DFT results

r²SCAN gives hexagonal ZrTi2 in No. 187 a unit cell volume (Z = 1) of 56.82 Å³. HSE gives LaNiAl2 in Cmcm a unit cell volume of 316.3 Å³, a number of formula units Z of 4 and a volume per atom of 19.77 Å³.